Simulation summary

ZnAg2I4 (I-4)
functional: DFT-LDA
E_form: -0.65 eV/atom

GaCoRuZr (F-43m)
functional: r²SCAN
E_form: -0.51 eV/atom

HfZr2S3Se3 (Cm)
functional: DFT-LDA
remark: doubtful: it includes the strain energy of another functional's geometry
E_form: -1.61 eV/atom

ZnBeSe2 (I-42d)
functional: HSE
E_form: -0.89 eV/atom

alpha-Zn2BaAs2 (Pnma)
functional: r²SCAN+D3
E_form: -0.84 eV/atom

GaCu4Ni (C2/m)
functional: r²SCAN
E_form: -0.09 eV/atom

huntite-type YGa3B4O12
functional: r²SCAN
E_form: -2.60 eV/atom

Zr2TaRu6In3 (Cmmm)
functional: r²SCAN+SOC
E_form: -0.44 eV/atom

NbInKCl6 (P-31c)
functional: r²SCAN+rVV10
E_form: -1.61 eV/atom

NaAsS2 (P2_1/c)
functional: PBE0
E_form: -0.67 eV/atom

SnZr2Mg (P4/mmm)
functional: PET-MAD-S 1.6 (machine-learned potential)
E_form: -0.37 eV/atom

RhCoSrSi2 (I-4m2)
functional: r²SCAN
E_form: -0.70 eV/atom